Simulation summary

[r2SCAN+SOC] NbPd (space group Pmma): volume of the conventional unit cell (4 atoms) = 64.62 Å³
[MACE-MPA-0 (machine-learned potential)] Ce2FeGe4 (space group Amm2): volume of the conventional unit cell = 286.1 Å³, number of atoms in the cell = 14
[r2SCAN+rVV10] Na2LiI3 (space group Cmc2_1): volume of the conventional unit cell = 889.9 Å³, number of atoms in the cell = 24
[r2SCAN] SrNi6In6 (space group Immm): volume of the conventional unit cell = 437.1 Å³, number of formula units Z = 2, volume per atom = 16.81 Å³
[r2SCAN+rVV10] AlB2-type titanium diboride (space group P6/mmm): volume of the conventional unit cell (3 atoms) = 25.44 Å³
[PBEsol] PdPtSi2 (space group P4mm): volume of the conventional unit cell = 56.59 Å³, number of atoms in the cell = 4
[MACE-MPA-0 (machine-learned potential)] In3Al2P2As3 (space group R3m): volume of the conventional unit cell (hexagonal axes) = 771.8 Å³, number of formula units Z = 3, volume per atom = 25.73 Å³
[HSE12s] LuRuSn (space group P4/nmm): volume of the conventional unit cell (Z = 2) = 131.3 Å³